Ni4Pd3In3 [P2/m] by r2SCAN → unit cell volume 158.3 Å³, number of atoms in the cell 10
BNi6Si2 [#189] by r2SCAN → cell volume (Z = 1) 90.00 Å³
Ag2O2Pb [#15] by r2SCAN → unit-cell volume (20 atoms) 353.5 Å³
Cu3In [Pm-3m] by r2SCAN → volume of the conventional unit cell (Z = 1) 55.28 Å³, volume per atom 13.82 Å³